First-principles data

Y2InSn in P4/mmm by r²SCAN → resistivity times mean free path along worst axis 17.7 ×10⁻¹⁶ Ω m²
Au2InSb in P-6m2 by r²SCAN → resistivity times mean free path along worst axis 15.9 ×10⁻¹⁶ Ω m²
IrNiSn2 in P-3m1 by r²SCAN → resistivity times mean free path along worst axis 15.6 ×10⁻¹⁶ Ω m²
CaAgGa in Pnma by r²SCAN → resistivity times mean free path along worst axis 25.7 ×10⁻¹⁶ Ω m²
CrNi14Zn in P4/mmm by r²SCAN → resistivity times mean free path along worst axis 11.5 ×10⁻¹⁶ Ω m², spin polarisation of current 19 %
Co2YZr2 in I4/mmm by r²SCAN → resistivity times mean free path along worst axis 20.4 ×10⁻¹⁶ Ω m²
MnScSe5Sr2 in Cmc21 by r2SCAN+rVV10 → resistivity times mean free path along worst axis 648 ×10⁻¹⁶ Ω m², spin polarisation of current 100 %
NdAuGe in P63mc by r²SCAN → resistivity times mean free path along worst axis 94.1 ×10⁻¹⁶ Ω m²
Ba2In4IrPd in Amm2 by r²SCAN → resistivity times mean free path along worst axis 24.5 ×10⁻¹⁶ Ω m²
AlAsOV in P4/nmm by r²SCAN → resistivity times mean free path along worst axis 48.3 ×10⁻¹⁶ Ω m²
Al3GePd3Pt in R3 by r²SCAN → resistivity times mean free path along worst axis 20.2 ×10⁻¹⁶ Ω m²
B4Ca2Co2Rh3 in Fmmm by r²SCAN → resistivity times mean free path along worst axis 21.7 ×10⁻¹⁶ Ω m²
CaCu12 in I4/mmm by r²SCAN → resistivity times mean free path along worst axis 14.4 ×10⁻¹⁶ Ω m²
Ca3AuSi2 in P21/c by r²SCAN → resistivity times mean free path along worst axis 157 ×10⁻¹⁶ Ω m²
C2TcU in Pnma by r²SCAN → resistivity times mean free path along worst axis 31.6 ×10⁻¹⁶ Ω m², spin polarisation of current 11 %
Ca3Pt2Sb3 in Cmcm by r²SCAN → resistivity times mean free path along worst axis 46.0 ×10⁻¹⁶ Ω m²
NbTi5Zn4 in P4/mmm by r²SCAN → resistivity times mean free path along worst axis 76.3 ×10⁻¹⁶ Ω m²
La2Mg6Si3 in P-62m by r²SCAN → resistivity times mean free path along worst axis 110 ×10⁻¹⁶ Ω m²
AuSnSrZn2 in Imm2 by r²SCAN → resistivity times mean free path along worst axis 17.7 ×10⁻¹⁶ Ω m²
MgPd2V in P4/mmm by r²SCAN → resistivity times mean free path along worst axis 25.2 ×10⁻¹⁶ Ω m²
Co2IrRuTa2Zn2 in P-4m2 by r²SCAN → resistivity times mean free path along worst axis 23.1 ×10⁻¹⁶ Ω m², spin polarisation of current 6 %
AgGaInSn in Pmm2 by r²SCAN → resistivity times mean free path along worst axis 11.0 ×10⁻¹⁶ Ω m²
Cu2HfIn2Ni2Zr in P-4m2 by r²SCAN → resistivity times mean free path along worst axis 18.0 ×10⁻¹⁶ Ω m²
MnIr4 in I4/m by r²SCAN → resistivity times mean free path along worst axis 12.6 ×10⁻¹⁶ Ω m²
Hf6RuZn5 in Cmmm by r²SCAN → resistivity times mean free path along worst axis 101 ×10⁻¹⁶ Ω m²
IrAuB in Fddd by r²SCAN → resistivity times mean free path along worst axis 36.4 ×10⁻¹⁶ Ω m²
In3Y2Zn in P63/mmc by r²SCAN → resistivity times mean free path along worst axis 22.2 ×10⁻¹⁶ Ω m²
CaIn4MgNi2 in Amm2 by r²SCAN → resistivity times mean free path along worst axis 20.0 ×10⁻¹⁶ Ω m²
Ga3Ge2Mg3Zn in P-62m by r²SCAN → resistivity times mean free path along worst axis 14.9 ×10⁻¹⁶ Ω m²
Au5Bi in Cmmm by r²SCAN → resistivity times mean free path along worst axis 16.0 ×10⁻¹⁶ Ω m²
CuLa2Mg4Ru in Amm2 by r²SCAN → resistivity times mean free path along worst axis 28.9 ×10⁻¹⁶ Ω m²
Ca3NpPu2N6 in C2/m by r²SCAN → resistivity times mean free path along worst axis 976 ×10⁻¹⁶ Ω m², spin polarisation of current 100 %